Computed values

formula & space group & theory & remark & result \\
\hline
CeZn$_{2}$GaAl & #44 & DFT (PBEsol) & another spin order may be lower & magnetic moment 0.69 μB/formula unit \\
Co$_{5}$Cu & #8 & DFT (PBE) & another spin order may be lower & magnetic moment per formula unit 8.09 μB \\
Bi$_{2}$MoO$_{5}$Br$_{2}$ & #38 & r²SCAN+rVV10 & - & net moment 0.00 μB per formula unit \\
SrCu2GeS4 & P3221 & r²SCAN+rVV10 & - & total magnetic moment per formula unit 0.00 μB \\
Sm$_{2}$O$_{2}$Se & #164 & hybrid DFT (HSE06) & other calculations of this phase find no net moment & magnetic moment per formula unit 10.0 μB \\
tricalcium aluminate (Ca$_{3}$Al$_{2}$O$_{6}$) & #1 & hybrid DFT (HSE06) & - & net magnetic moment per formula unit 0.00 μB \\
Ni$_{2}$Bi & #139 & r²SCAN+rVV10 & - & total magnetic moment 0.00 μB/formula unit \\
La$_{2}$MnHfO$_{6}$ & #123 & PBE+U & another spin order may be lower & magnetic moment 4.62 μB/formula unit \\
IrSi$_{2}$ & #225 & DFT (r2SCAN) & - & total spin moment 0.00 μB/formula unit \\
Ni$_{4}$Al & #74 & hybrid DFT (HSE06) & - & net moment 2.14 μB per formula unit \\
La$_{6}$Ge$_{3}$I$_{5}$ & #12 & r²SCAN+rVV10 & - & net moment 0.00 μB/formula unit \\
Co1 Cu1 F6 Mn1 & C2/c & r²SCAN+U & - & total magnetic moment 7.00 μB per formula unit \\
Zr$_{30}$AlSn$_{18}$Si$_{5}$ & #166 & DFT (r2SCAN) & - & net moment 0.00 μB per formula unit \\
zinc antimonate (ZnSb$_{2}$O$_{6}$) & #162 & hybrid DFT (HSE06) & - & magnetic moment 0.00 μB per formula unit \\
Mn4Sn4O13 & F-43m & DFT (r2SCAN) & another spin order may be lower & magnetic moment 10.00 μB/formula unit \\
AgTa$_{3}$O$_{8}$ & #72 & DFT (r2SCAN) & - & total spin moment 0.00 μB per formula unit \\
Hf$_{5}$BSb$_{3}$ & #193 & DFT (r2SCAN) & - & magnetic moment per formula unit 0.00 μB \\
HgSiTe3 & C2/m & vdW-DF3-opt2 & - & total magnetic moment per formula unit 0.00 μB \\
La$_{2}$Y$_{2}$N$_{2}$Te$_{3}$ & #12 & r²SCANh & - & net moment 0.00 μB/formula unit \\
MgAl$_{2}$Te$_{4}$ & #121 & r²SCAN+rVV10 & - & total spin moment 0.00 μB/formula unit \\
La$_{2}$Mn$_{4}$RhB$_{4}$ & #69 & PBEsol+SOC & another spin order may be lower & net moment per formula unit 5.75 μB \\
Ni3Ag2Cu2 & C2/m & hybrid DFT (HSE06) & doubtful: it relaxed to a cell whose proportions differ from the given one's by over 8%; another spin order may be lower & magnetic moment 2.81 μB per formula unit \\
copper diphosphide (CuP$_{2}$) & #14 & hybrid DFT (HSE06) & - & magnetic moment 0.00 μB/formula unit \\
LiMgGeSe$_{3}$ & #162 & HSEsol & - & magnetic moment per formula unit 0.00 μB \\